Computed values

| Formula | Space group | Functional | Result |
|---|---|---|---|
| monoclinic zirconium nitride Zr4N3 | C2/m, #12 | HISS | conventional cell volume (Z = 2) 190.5 Å³ |
| monoclinic sodium magnesium manganese chloride NaMgMnCl6 | C2/c, #15 | r²SCAN+U | unit-cell volume 850.3 Å³; number of atoms in the cell 36; volume per atom 23.62 Å³ |